Simulation summary

According to Boltzmann equation in r²SCAN+U, MoWO$_{4}$ (I4$_{1}$md) (temperature: 300) has a mean relative phonon linewidth at 300 K (BTE, r2SCAN+U) of 0.82 % and a coherence fraction κ$_{C}$/κ$_{L}$ at 300 K (r2SCAN+U, BTE) of 1.59 %.